First-principles data

Formula	Space group	Theory	Result
Sn2CdZnO4	P4/mmm	GGA-PBE	unit cell volume (8 atoms) 115.3 Å³
CdHg2ZnTe3S	Cm	Stillinger-Weber (force field)	unit cell volume 480.5 Å³; number of formula units Z 2
In3Ga2P4As	I-4m2	PET-OMAD-S+D3(BJ) (machine-learned potential)	cell volume V 460.6 Å³; number of formula units Z 2
Pd4Pt5In4	I4/m	r²SCAN	volume of the conventional unit cell (Z = 2) 429.8 Å³
SrAuCdGe2	I-4m2	MACE-MPA-0 (machine-learned potential)	unit cell volume 227.9 Å³; number of atoms in the cell 10; volume per atom 22.79 Å³
InVTe3	C2/m	r2SCAN+rVV10	cell volume V (20 atoms) 605.8 Å³
MgPd	P4/mmm	r²SCAN	unit cell volume (2 atoms) 31.34 Å³
CuCrO2 (cuprous chromite)	Cmcm	r²SCAN	cell volume V (Z = 4) 173.1 Å³; volume per atom 10.82 Å³
Mg2CuInS4	I-42m	r2SCAN-L	unit-cell volume 349.4 Å³; number of formula units Z 2
vacancy-ordered double perovskite Cs2GeCl6	Fm-3m	r²SCAN	unit cell volume 1100 Å³; number of atoms in the cell 36; volume per atom 30.55 Å³
(CH3NH3)2ZnBr4	Cmce	HSE06+D3	unit cell volume 1106 Å³; number of formula units Z 4; volume per atom 13.17 Å³
LaTaO4 (lanthanum tantalate)	P2/c	GGA-PBEsol	unit cell volume (12 atoms) 162.7 Å³
Co3Pt2Ni3	P4mm	EAM (force field)	cell volume V 93.17 Å³; number of atoms in the cell 8
NiSnO2(OH)2	Pc	r2SCAN+rVV10	cell volume V (16 atoms) 154.4 Å³; volume per atom 9.650 Å³
PtNiAl2	Fm-3m	r²SCAN	volume of the conventional unit cell 210.2 Å³; number of atoms in the cell 16
Ca2CdSeS2	Cmcm	r2SCAN+rVV10	unit cell volume 657.8 Å³; number of formula units Z 4
TiRhCu2	I4/mmm	MACE-MPA-0 (machine-learned potential)	volume of the conventional unit cell 107.3 Å³; number of formula units Z 2; volume per atom 13.41 Å³
BaCu4N2	P1	r²SCAN	unit-cell volume (21 atoms) 326.8 Å³; volume per atom 15.56 Å³
Nb2WVC4	P3m1	GGA-PBEsol	volume of the conventional unit cell 84.09 Å³; number of formula units Z 1; volume per atom 10.51 Å³
HfTiN	Cmmm	r²SCAN	cell volume V (12 atoms) 165.7 Å³
BiF5 (bismuth pentafluoride)	Pmmn	r2SCAN+D4	volume of the unit cell (Z = 2) 175.1 Å³
NaLi2Te3	P-62m	MACE-MPA-0 (machine-learned potential)	conventional cell volume 350.0 Å³; number of atoms in the cell 12; volume per atom 29.17 Å³
Mg2CdZn2Se5	I-4m2	OFR2	unit-cell volume 495.9 Å³; number of formula units Z 2; volume per atom 24.79 Å³
HfZr2Cu	P4/mmm	BEEF-vdW	unit cell volume (Z = 1) 81.16 Å³